First-principles data

With rev-vdW-DF2, we obtain for tetragonal CsAuCl<sub>3</sub> perovskite a unit cell volume (Z = 4) of 593.4 Å³.